First-principles data

Formula, Space group, Case, Theory, Remark, Result
Al0.3125Ga0.6875As/GaAs on Al0.9375Ga0.0625As(001), -, -, HSE06 + SOC, -, conduction band offset Ec(second layer) − Ec(first layer) -0.232 eV; valence band offset Ev(first layer) − Ev(second layer) -0.187 eV; computed energy gap of the first layer 1.691 eV; computed energy gap of the second layer 1.271 eV
Ba3Nb6Si4O26, P-62m, electrons, HSE06 + SOC, -, "S (900 K, doping 1e+18 cm⁻³) -705 μV/K; S (900 K, doping 1e+19 cm⁻³) -506 μV/K; S (900 K, doping 1e+20 cm⁻³) -307 μV/K; S (900 K, doping 1e+21 cm⁻³) -115 μV/K"
Ta2RuPdSn2, I-42d, -, hybrid DFT (HSE06), -, computed direct band gap 1.59 eV; computed fundamental gap including spin–orbit effects 1.07 eV; computed smallest direct gap including spin–orbit coupling (SOC) 1.39 eV
olivine-type magnesium thioaluminate, -, -, DFT (r2SCAN), -, G-modulus 38.6 GPa; modulus of elasticity 98.0 GPa; Poisson's ratio 0.27; mass density 2.55 g/cm³; hydrostatic bulk modulus 70.4 GPa; universal anisotropy index A^U 0.33
C10H16N6O4S, P-1, -, r2SCAN+rVV10, -, average volume of carbon atoms by Bader partitioning 8.8 Å^3; average volume of hydrogen atoms by Bader partitioning 4.3 Å^3; average volume of oxygen atoms by Bader partitioning 17.6 Å^3; average volume of nitrogen atoms by Bader partitioning 15.8 Å^3; average volume of sulfur atoms by Bader partitioning 5.2 Å^3
tetragonal Ti5Si4(100)/TiO2(110) (P42/mnm), -, -, r2SCAN+rVV10 with HSE06 band edges, this method failed a lab check: a barrier's change between two metals on one substrate, n-SBH 0.39 eV; p-SBH 2.98 eV
LiHf2N3, Cmcm, (001) face, DFT (r2SCAN), -, surface ionization potential 4.73 eV
Ba7In2Se6F8, C2/m, p-type carriers, r2SCAN + SOC, -, "S (300 K, doping 1e+18 cm⁻³) 548 μV/K; S (300 K, doping 1e+19 cm⁻³) 350 μV/K; S (300 K, doping 1e+20 cm⁻³) 156 μV/K; S (300 K, doping 1e+21 cm⁻³) 45 μV/K"
Mg7SiN6, Ibam, -, "AMSET without the carriers' screening of phonons (r2SCAN's bands fitted to HSE06's, with spin-orbit coupling)", -, "relative contribution of polar optical phonons to hole scattering in the pure crystal at 900 K 96 %; thermoelectric power factor (PF) anisotropy ratio, best/worst axis, with hole doping optimized for the best axis (AMSET, T = 900 K) 1.2; p-type PF_max (AMSET, best axis, 900 K) 2.5 μW/(cm K²); AMSET electrical conductivity at 900 K for a hole concentration of 10¹⁹ cm⁻³ 1 S/cm; hole mobility at p = 10¹⁹ cm⁻³ and 900 K (AMSET) 1 cm2/V·s"
RbSrAlF6, Imma, -, DFT (r2SCAN), -, electron effective mass for density of states calculations 0.54 m_0; 300 K effective density of conduction-band states NC 1e+19 per cm³; energy separation between the two lowest conduction bands 2.14 eV; hole mass 11 m_0; mdh* 20 m_0; valence-band effective DOS at 300 K 2.2e+21 per cm³
BaNiGa, C2/m, -, r2SCAN+rVV10, -, unscreened Drude plasma energy 1.91 eV; smallest principal Drude plasma energy ħω_p 1.49 eV; lowest volume plasmon energy Ep 10.04 eV; −ε1/ε2 at 633 nm 0.23; solar-weighted absorptance of an optically thick sample 46 %; visible light transmission (VLT) through a 10 nm film 38 %
"an amorphous solid of 4.7% H, 51.9% N, 43.4% Si by atoms, at 2.8 g/cm³", -, -, r2SCAN+rVV10, a learned potential made the glass, average H Born effective charge Z* -0.27 e; average N Born effective charge Z* -2.55 e; average Si Born effective charge Z* 3.08 e